Computed values

compound & space group & case & theory & remark & result \\
\hline
In₃Ga₂P₂Sb₃ & C2, No. 5 & under biaxial strain of +1.6% in the (010) plane & DFT-PBEsol & without LO-TO splitting & highest optical phonon frequency at Γ 323 cm-1 \\
MgRh6Zn5 & Immm & - & DFT-r2SCAN & - & reflectance dip wavelength 590 nm; reflectance at the dip minimum 44 % \\
Y₆O₆(CN₂)₂Se & P3̄m1, No. 164 & - & DFT-r2SCAN & - & average volume per atom 14.8 Å³/atom \\
KY(TeO₃)₂ & Pnma, No. 62 & structure relaxed at the r²SCAN level & G0W0 from PBE & - & calculated direct gap E_g^dir 5.06 eV \\